Calculated properties

[DFT (PBEsol)] Ga4Al3Sb4As3 [#160]: unit-cell volume (hexagonal axes) = 1097 Å³, number of atoms in the cell = 42
[DFT-LDA] ordered Zr0.5Ti0.5O2 [#115]: unit-cell volume (6 atoms) = 60.43 Å³, volume per atom = 10.07 Å³
[r2SCAN+rVV10] BaCaAgBi [F-43m]: unit-cell volume (16 atoms) = 512.5 Å³, volume per atom = 32.03 Å³
[LDA+U] Tl2TiF6 [#164]: unit-cell volume = 132.5 Å³, number of atoms in the cell = 9
[r2SCAN+rVV10] CuCrP2Se6 [#5]: unit-cell volume (Z = 2) = 443.4 Å³
[r2SCAN+rVV10] Sb2S [P-3m1]: unit-cell volume (Z = 3) = 246.7 Å³
[HSE06+D3] orthoferrite YbFeO3: unit-cell volume (Z = 4) = 215.6 Å³
[DFT (PBEsol)] Zr2Ga3 [Fdd2]: unit-cell volume (Z = 8) = 702.0 Å³
[SOGGA11] NaSrHfNbO6 [#216]: unit-cell volume (40 atoms) = 536.5 Å³
[DFT (PBEsol)] InAlSe2 [P-1]: unit-cell volume = 206.8 Å³, number of atoms in the cell = 8
[DFT (PBEsol)] CoFePtNi [#99]: unit-cell volume (4 atoms) = 48.31 Å³, volume per atom = 12.08 Å³
[MACE-MPA-0 (machine-learned potential)] NbVW [#156]: unit-cell volume (Z = 1) = 47.78 Å³
[r2SCAN+rVV10] RuBr2Cl [#38]: unit-cell volume (16 atoms) = 399.2 Å³
[DFT (PBEsol)] PbHfSe3 [#221]: unit-cell volume (5 atoms) = 134.7 Å³
[DFT (PBE)] Al4As3Sb [#38]: unit-cell volume = 402.4 Å³, number of formula units Z = 2, volume per atom = 25.15 Å³
[r2SCAN meta-GGA] SrCa2FeH8 [#164]: unit-cell volume (Z = 1) = 137.5 Å³